First-principles data

rhombohedral K2TaNbO6 (R3m, rhombohedral); PET-OMAD-S (machine-learned potential); C44 42.28 GPa; Hill-averaged Poisson ratio 0.329; speed of sound (longitudinal, polycrystalline) 6.026 km/s; aggregate shear-wave velocity VS 3.046 km/s; Debye temperature derived from elastic moduli 435.5 K